First-principles data

compound; space group; functional; CV at 50 K [J/(mol K)]; CV at 100 K [J/(mol K)]; CV at 200 K [J/(mol K)]; CV at 298 K [J/(mol K)]; CV at 600 K [J/(mol K)]; CV at 1000 K [J/(mol K)]
SnCa2S4; Pnma; r²SCAN+rVV10; 42.0; 95.2; 143.5; 158.9; 170.8; 172.9
TaTe4; P4/ncc; r²SCAN+rVV10; 57.0; 98.0; 117.0; 121.0; 124.0; 124.5